Calculated properties

1. NiSbO2Cl (P21/m): r2SCAN+U+rVV10 paramagnetic Curie temperature θ_p -47 K
2. Cd3Mg2STe4 (Imm2): r2SCAN meta-GGA CBM effective mass 0.17 mₑ
3. LiTaO3 (P213): r2SCAN meta-GGA cohesion energy calculated with SO coupling 6.42 eV per atom
4. Li3Zn2Be8B3O16 (Pc): r2SCAN meta-GGA calculated density 3.53 g/cc, decomposition energy ΔE_d (compound minus competing phases) 40 meV/atom, cohesive energy 5.81 eV per atom